Measured properties

UCu3.8Ga1.2 (P6/mmm, CaCu5 type, low-temperature C/T, below 2 K or extrapolated to 0 K) | measured | Sommerfeld coefficient 285 mJ/(mol K²)
YbCuAl | measured | Sommerfeld coefficient 260.1 mJ/(mol K²)